Computed values

Within DFT-HSE06, Zn$_5$NiO$_6$ (C2/m, #12) (applied [100]–[010] shear of +4.5%) is found to have a lowest optical phonon at the zone centre (negative if imaginary) of 131.2 cm⁻¹. Within DFT-PBEsol, ZnMoO$_4$ (C2/c, #15) is found to have a lowest optical phonon at the zone centre (negative if imaginary) of -66.11 cm⁻¹, a mean electronic relative permittivity of 5.496 and a long-wavelength refractive index (mean over directions) of 2.344. TiGaSi (Cmcm, #63) (uniaxial strain ∥ [010]: +1.6%) was studied in CHGNet 0.3.0 (machine-learned potential), where its lowest optical phonon at the zone centre (negative if imaginary) equals 57.14 cm⁻¹. Within DFT-PBEsol, LiYSe2 (I41/amd) is found to have a lowest optical phonon at the zone centre (negative if imaginary) of 74.15 cm⁻¹. Within MACE-MPA-0 (machine-learned potential), MnPd$_2$Pb (Fm$\bar{3}$m, #225) is found to have a lowest optical phonon at the zone centre (negative if imaginary) of 99.13 cm⁻¹. V2MoFe (Fm-3m) (on the lattice of V2CrFe) was studied in DFT-r2SCAN, where its lowest optical phonon at the zone centre (negative if imaginary) equals 276.4 cm⁻¹. Measurements on unstrained GaN (P63mc) find a thermal conductivity of 220 W/(m K). zinc-blende GaN (F$\bar{4}$3m, #216) (biaxial ε$_∥$ = +2%, (110) plane) was studied in DFT-r2SCAN, where its lowest optical phonon at the zone centre (negative if imaginary) equals 513.4 cm⁻¹, its mean lattice thermal conductivity at 300 K equals 167.4 W/(m K) and its mean lattice thermal conductivity at 300 K with a single isotope of each element equals 231.1 W/(m K). Within r2SCAN+D3(BJ), ZrSnPtS$_6$ (Cm, #8) (keeping the ZrSnPtSe$_6$ lattice) is found to have a lowest optical phonon at the zone centre (negative if imaginary) of 13.68 cm⁻¹.